{"formula": "BeZrN2", "sg": "P3m1", "xc": "r²SCAN", "ΔE_f [eV per atom]": -1.37}
{"formula": "TiIrGe", "sg": "P-6m2", "case": "+0.75% uniaxial strain along [0001]", "xc": "r²SCAN", "softest optical mode frequency at q = 0 (negative if unstable) [cm^-1]": 110.9}
{"formula": "Ti5VC4", "sg": "C2/m", "xc": "r²SCAN", "EFG tensor eigenvalue V_zz for V [×10²¹ V/m²]": -3.22, "η of the EFG at V": 0.00, "magnitude of e²qQ/h at the V site [MHz]": 4.05, "max. NQR freq. (V) [MHz]": 0.869}
{"formula": "V-Co-Pd compound V2CoPd6", "sg": "No. 69", "xc": "r²SCAN", "magnitude of e²qQ/h at the Co site [MHz]": 28.8, "max. NQR freq. (Co) [MHz]": 6.18}
{"formula": "copper aluminum tin sulfide (CuAlSnS4)", "sg": "No. 74", "case": "mobile electrons", "xc": "r2SCAN + SOC", "remark": "The undoped crystal's own electrons and holes change the coefficient by 10 μV/K or more up to 10¹⁹ per cm³ at 900 K, and the second set's often at heavier doping and lower temperature too. Those values hang on the gap, and on giving electrons and holes the same relaxation time. r2SCAN usually makes a gap too narrow. HSE06 gives these bands a gap of 1.46 eV", "S (600 K, doping 1e+18 cm⁻³) [μV/K]": -595, "S (600 K, doping 1e+19 cm⁻³) [μV/K]": -404, "S (600 K, doping 1e+20 cm⁻³) [μV/K]": -210, "S (600 K, doping 1e+21 cm⁻³) [μV/K]": -60}
{"formula": "Ag(111) on Ta-ended Ta2AlC(0001) (211 MAX structure)", "xc": "r2SCAN+rVV10", "interfacial cleavage energy [J m⁻²]": 3.30, "work of adhesion (capped at twice the metal surface energy) [J m⁻²]": 2.48, "contact angle θ [deg]": 0, "separation between the metal and substrate slabs [Å]": 2.44}
{"formula": "monoclinic CrCl3", "xc": "PBE0", "ΔE_f [eV per atom]": -1.45, "experimental value": "formation enthalpy = -560 kJ/mol (monoclinic)"}
{"formula": "Au6Cu", "sg": "P4/mmm", "case": "neutral Au vacancy (12-fold site), 28-atom cell", "xc": "vdW-DF3-opt1", "electronic density of states near the Fermi level (within about 0.4 eV) [states/eV per atom]": 0.267}
{"formula": "Ti2RhPtSi2", "sg": "P-6m2", "case": "on the lattice of Ti2RhPtGa2", "xc": "PBEsol", "calculated energy gap [eV]": 0.00}
{"formula": "calcium fluoride (CaF2)", "sg": "No. 225", "case": "(311) surface plane, 21.2 Å film", "xc": "PBEsol", "surface electron affinity (EA) [eV]": 1.42}
{"formula": "Li-Ag-Sn compound Li2AgSn", "sg": "No. 225", "xc": "r²SCAN", "bulk modulus [GPa]": 46}
{"formula": "alpha-Al2O3", "sg": "R-3c", "case": "Ca on Al's site next to Ga on Al's site", "xc": "HSE06", "remark": "some electrons of Ca_Al–Ga_Al(-3) may be the host's own; shallow levels aren't counted", "lower limit of the stable charge-state range [e]": -3}
{"formula": "CsAgB2Br8", "sg": "No. 147", "xc": "r2SCAN+rVV10", "atomic volume [Å^3/atom]": 27.9}
{"formula": "PrBiCu2O2Se2", "sg": "No. 99", "xc": "r2SCAN shifted to the HSE06 gap", "remark": "4f levels left out", "calculated excess of the optical onset over the energy gap [eV]": 0.05, "E_onset (direct absorption, α = 10/μm) [eV]": 2.56, "absorption coefficient at 589 nm from direct transitions [per μm]": 4.5, "photovoltaic efficiency limit of a 0.5 μm film from direct optical transitions [%]": 31.1}
{"formula": "vanadium molybdenum sulfide (VMoS4)", "sg": "No. 187", "xc": "r2SCAN+rVV10", "Drude plasma frequency [eV]": 0.58, "square root of the mean-square Fermi velocity [×10⁵ m/s]": 1.32, "λ × ρ_0 [×10⁻¹⁶ Ω m²]": 227, "lowest plasma frequency ω_p [eV]": 0.28, "largest principal plasma frequency [eV]": 0.68, "resistivity–mean free path product along the best axis [×10⁻¹⁶ Ω m²]": 162}
{"formula": "Pd-In-Sn compound Pd4In3Sn", "sg": "No. 229", "xc": "r²SCAN", "L*": 83, "redness (a*)": -2, "color parameter b*": 16, "CIELAB chroma C*": 16}